Calculated properties

When ordered Ta1.5Nb0.5TiC3 [#5] is calculated with optB88-vdW, the volume of the conventional unit cell (24 atoms) is 261.8 Å³.
When Nb2Ti2Mg5C3O6 [#194] is calculated with r2SCAN, the unit cell volume (Z = 2) is 361.4 Å³.
When Zn3As2 [#122] is calculated with HSE06, the volume of the conventional unit cell is 410.6 Å³, the number of atoms in the cell is 20 and the volume per atom is 20.53 Å³.
When Hf2Cr2C3 [#12] is calculated with r2SCAN, the unit cell volume is 161.9 Å³, the number of formula units Z is 2 and the volume per atom is 11.57 Å³.
When MgPtPdGa [Pmmm] is calculated with SCAN, the unit-cell volume (Z = 1) is 58.07 Å³ and the volume per atom is 14.52 Å³.
We ran PET-OMat-S (machine-learned potential) on Cd3MgTe4 [#156] and found that its cell volume V is 287.1 Å³ and its number of formula units Z is 1.
We ran r2SCAN on GdY16ScGa6O36 [Cm] and found that its unit cell volume (Z = 2) is 1580 Å³.
We ran r2SCAN on InB4P3As2 [#119] and found that its unit cell volume is 312.2 Å³ and its number of atoms in the cell is 20.
When NbHfN2 [#74] is calculated with r2SCAN, the unit cell volume (Z = 8) is 356.1 Å³.
When AgNaI6 [#2] is calculated with r2SCAN, the volume of the conventional unit cell (Z = 1) is 357.5 Å³.
We ran AM05 on NiAs-type MgO and found that its cell volume is 39.58 Å³ and its number of atoms in the cell is 4.
We ran r2SCAN on Ca2TiBiO6 [R3] and found that its cell volume V (hexagonal axes, Z = 3) is 396.8 Å³ and its volume per atom is 13.22 Å³.
We ran PBEsol on TiNi5 [P63/mmc] and found that its volume of the conventional unit cell (24 atoms) is 272.4 Å³.
We ran PBE+U on VRb2CsF7 [#127] and found that its unit-cell volume (Z = 2) is 429.4 Å³ and its volume per atom is 19.52 Å³.
We ran GFN1-xTB (tight binding) on SnMo2ZrS8 [#3] (remark: doubtful: it relaxed to a cell whose proportions differ from the given one's by over 8%) and found that its unit cell volume (12 atoms) is 230.0 Å³.
When wurtzite ZnS is calculated with PBEsol, the volume of the unit cell (Z = 2) is 77.00 Å³.